DFT results

1. SBrCl3 (space group I-43m): r²SCAN+D4 cell volume 1144 Å³, number of formula units Z 8, volume per atom 28.59 Å³
2. Zr3ScSb2 (space group P-4m2): DFT (PBEsol) volume of the unit cell (6 atoms) 130.7 Å³
3. orthorhombic Hf2SnGeO8 (space group C222): vdW-DF volume of the conventional unit cell 337.8 Å³, number of formula units Z 2
4. RbAuCl4 (space group C2/c): DFT (LDA) unit cell volume (24 atoms) 624.2 Å³
5. magnesite (magnesium carbonate) (space group R-3c): DFT (r2SCAN) cell volume (hexagonal axes) 278.4 Å³, number of atoms in the cell 30
6. Cd4TaNbN6 (space group C2): DFT (PBEsol) volume of the unit cell (24 atoms) 349.7 Å³
7. orthorhombic BaSr2CaSe4 (space group Cmmm): DFT (PBEsol) conventional cell volume 477.6 Å³, number of formula units Z 2
8. orthorhombic In2Ga2Al2P3N3 (space group Pmm2): DFT (r2SCAN) unit-cell volume (Z = 1) 200.3 Å³
9. monoclinic Rb3Sc2NpTe6 (space group C2/m): r²SCAN+rVV10 unit-cell volume (Z = 2) 848.9 Å³, volume per atom 35.37 Å³
10. orthorhombic ordered Ta0.25Nb0.75O2 (space group Pmmm): SevenNet-0 (machine-learned potential) unit cell volume 146.1 Å³, number of atoms in the cell 12
11. half-Heusler YAuSn (space group F-43m): DFT (PBE) conventional cell volume (Z = 4) 306.4 Å³, volume per atom 25.53 Å³
12. ZrSnS3 (space group Pnma): r²SCAN+rVV10 conventional cell volume (20 atoms) 479.6 Å³
13. orthorhombic CsAuO (space group Cmcm): r²SCAN+rVV10 cell volume 349.3 Å³, number of formula units Z 4
14. Sc2Rh4Zn2B (space group I4/mmm): DFT (LDA) unit cell volume (Z = 2) 243.8 Å³
15. orthorhombic Mn2Ga2AlIn (space group Amm2): DFT (r2SCAN) (remark: doubtful) unit-cell volume 212.2 Å³, number of formula units Z 2, volume per atom 17.68 Å³
16. tetragonal BaPt2S3 (space group P4_12_12): PET-OMAD-S (machine-learned potential) unit cell volume (Z = 4) 560.5 Å³
17. orthorhombic NiPSe (space group Pmn2_1): DFT (LDA) unit-cell volume (6 atoms) 90.31 Å³
18. tetragonal Ba2PtGaO2 (space group P4/nmm): DFT (r2SCAN) unit cell volume 240.8 Å³, number of formula units Z 2
19. RhAuZn2 (space group P4/mmm): DFT (r2SCAN) conventional cell volume 57.52 Å³, number of atoms in the cell 4
20. trigonal GaAl2P3 (space group P3m1): DFT (PBEsol) cell volume 122.1 Å³, number of atoms in the cell 6
21. Sr2MgRuO6 (space group R-3): DFT (r2SCAN) cell volume (hexagonal axes) 363.3 Å³, number of atoms in the cell 30, volume per atom 12.11 Å³
22. Y2PdSn (space group Amm2): DFT (PBEsol) conventional cell volume (Z = 2) 194.1 Å³
23. hexagonal NbIrCo (space group P6_3/mmc): optB86b-vdW cell volume 83.82 Å³, number of atoms in the cell 6
24. monoclinic VO(SeO4) (space group C2/c): DFT (r2SCAN) unit-cell volume (28 atoms) 347.8 Å³